Task: estimate the r²SCAN result for monoclinic BiAuO₂ (C2/c).
Answer: net moment 0.00 μB per formula unit

Task: estimate the PBEsol result for orthorhombic Mn₃Ni₅ (Cmmm).
Answer: net moment 13.05 μB per formula unit

Task: estimate the r²SCAN result for orthorhombic CaMg₅Ta₂O₂N₆ (Imm2).
Answer: net moment 0.00 μB per formula unit

Q: What does r2SCAN+rVV10 give for tetragonal FrVOF₃ (P4bm)?
A: The net moment is 0.00 μB per formula unit.